First-principles data

compound & space group & system & functional & result \\
\hline
HfZr5N4 & C2/m & - & Eliashberg theory (on r2SCAN's linear response, with PBEsol's spin-orbit correction) & ξ_0 (clean limit, r2SCAN + any SOC correction) 96 nm; r2SCAN λ⟨ω²⟩ with spin-orbit correction where applied 643 meV²; ω_log (r2SCAN, with any SOC correction) 22.5 meV \\
monoclinic In2HgTe2 & No. 11 & - & Eliashberg theory (on r2SCAN's linear response, with PBEsol's spin-orbit correction) & ξ_0 (clean limit, r2SCAN + any SOC correction) 144 nm; r2SCAN λ⟨ω²⟩ with spin-orbit correction where applied 54 meV²; logarithmically averaged phonon energy ħω_log 5.0 meV \\
cubic InNbHf2 & No. 225 & spin-orbit: if heavy & Eliashberg theory (on r2SCAN's linear response, with PBEsol's spin-orbit correction) & ξ_0 (clean limit, r2SCAN + any SOC correction) 546 nm; r2SCAN λ⟨ω²⟩ with spin-orbit correction where applied 101 meV² \\